r2SCAN meta-GGA run on Sc3Ni6Si2 (Im-3m) finished: unit cell volume (44 atoms) = 595.8 Å³, volume per atom = 13.54 Å³
MACE-MPA-0 (machine-learned potential) run on TiRu₃C (titanium ruthenium carbide) (Pm-3m) finished: unit cell volume (Z = 1) = 65.13 Å³, volume per atom = 13.03 Å³
rVV10 run on NbPtSe₄ (niobium platinum selenide) (P2/m) finished: unit-cell volume (Z = 1) = 140.3 Å³, volume per atom = 23.38 Å³
DFT-LDA run on CsAg₂TlCl₄ (cesium silver thallium chloride) (P2/m) (remark: doubtful: it relaxed to a cell whose proportions differ from the given one's by over 8%) finished: unit cell volume (Z = 1) = 201.2 Å³
r2SCAN+U run on SrCoC₂O₆ (P-1) finished: unit cell volume (Z = 1) = 116.1 Å³
rev-vdW-DF2 run on AlGeSe3 (R-3) finished: volume of the unit cell (hexagonal axes, Z = 6) = 701.1 Å³, volume per atom = 23.37 Å³
rev-vdW-DF2 run on Sr-Mg-Zn compound SrMgZn (P4/nmm) finished: volume of the conventional unit cell (Z = 2) = 166.2 Å³
r2SCAN+U run on SrV₄O₉ (strontium vanadium oxide) (P4/n) finished: unit cell volume (28 atoms) = 371.8 Å³
SevenNet-l3i5 (machine-learned potential) run on W-Ru-Pt compound W₂RuPt (Pmm2) finished: volume of the unit cell (Z = 1) = 61.26 Å³
rev-vdW-DF2 run on InB₄N₂As₃ (R3m) finished: unit cell volume (hexagonal axes) = 380.1 Å³, number of atoms in the cell = 30
r2SCAN meta-GGA run on Pd-Au-Sn compound Pd₃AuSn₆ (R-3m) finished: conventional cell volume (hexagonal axes) = 665.9 Å³, number of atoms in the cell = 30
HSE06+D3 run on Pb₇Ti₁₂SnO₃₂ (lead titanium tin oxide) (Cm) finished: cell volume (104 atoms) = 1395 Å³
DFT (PBEsol) run on LaYAl₂O₆ (lanthanum yttrium aluminum oxide) (Imm2) finished: unit cell volume (Z = 2) = 209.4 Å³, volume per atom = 10.47 Å³
PET-MAD-S 1.6 (machine-learned potential) run on Ir-Ga compound Ir₃Ga (Cmmm) finished: unit cell volume (8 atoms) = 113.5 Å³, volume per atom = 14.18 Å³
TM run on HgPbSe₂ (mercury lead selenide) (P-4m2) finished: cell volume V (Z = 2) = 270.9 Å³
r2SCAN meta-GGA run on Ag-Sn compound AgSn (Pm-3m) finished: cell volume V (Z = 1) = 44.16 Å³, volume per atom = 22.08 Å³
r2SCAN+rVV10 run on ordered Hg₀.₅Cd₀.₅S (I-42d) finished: cell volume = 404.2 Å³, number of atoms in the cell = 16
r2SCAN+SOC run on Zr-Au-In compound ZrAuIn (P6₃mc) finished: unit-cell volume = 126.0 Å³, number of atoms in the cell = 6
PET-OMat-S (machine-learned potential) run on TaC (tantalum monocarbide) (P3m1) finished: cell volume (6 atoms) = 85.35 Å³, volume per atom = 14.22 Å³
r2SCAN meta-GGA run on Ir-Rh-Zn-Al compound IrRhZnAl (P-43m) finished: cell volume V = 213.2 Å³, number of formula units Z = 4
r2SCAN+rVV10 run on SrLaAgSe3 (Pnma) finished: unit cell volume (Z = 4) = 655.0 Å³
rev-vdW-DF2 run on PbBiAsS (R3m) finished: conventional cell volume (hexagonal axes, 12 atoms) = 331.0 Å³, volume per atom = 27.58 Å³
SevenNet-l3i5+D3(BJ) (machine-learned potential) run on ZrCl4 (P2/c) finished: cell volume = 276.6 Å³, number of formula units Z = 2
DFT (PBE) run on HfZr₂Nb₂O₁₀ (hafnium zirconium niobium oxide) (R-3m) finished: unit cell volume (hexagonal axes, 45 atoms) = 487.0 Å³
DFT (PBEsol) run on V₆Ga₂C (vanadium gallium carbide) (I4/mmm) finished: cell volume V (Z = 2) = 226.9 Å³
SevenNet-0 (machine-learned potential) run on NiCuIn (P3m1) finished: cell volume V = 85.80 Å³, number of atoms in the cell = 6
vdW-DF-cx run on ZnMgKBO₃Br₂ (R3) finished: cell volume (hexagonal axes, Z = 3) = 620.7 Å³
DFT (PBEsol) run on CaK₂Se₂ (calcium potassium selenide) (P-3m1) finished: unit cell volume (Z = 1) = 152.7 Å³
r2SCANh run on Ca7SnNb8F48 (Cm) finished: unit-cell volume = 2380 Å³, number of atoms in the cell = 128, volume per atom = 18.59 Å³
mBEEF run on RbBeP (rubidium beryllium phosphide) (P6₃/mmc) finished: volume of the conventional unit cell = 135.4 Å³, number of formula units Z = 2
DFT (PBEsol) run on AgGaS2 (Ama2) finished: cell volume = 685.7 Å³, number of formula units Z = 8
PET-OMAD-S (machine-learned potential) run on V-Mo compound V₄Mo (R-3m) finished: volume of the conventional unit cell (hexagonal axes, Z = 3) = 200.8 Å³